Computed values

Compound  Space group  System  Functional  Result
CuPdO2  Pmna, #53  temperature: 300  Boltzmann equation in r2SCAN+U  mean width of the phonons, as a share of their frequency, at 300 K by the Boltzmann equation in r2SCAN+U 0.50 %; share of the lattice thermal conductivity that is tunnelling between modes at 300 K by the Boltzmann equation in r2SCAN+U 0.00 %
Ni9O10  P-1, #2  -  Boltzmann equation in r2SCAN+U  mean width of the phonons, as a share of their frequency, at 300 K by the Boltzmann equation in r2SCAN+U 1.40 %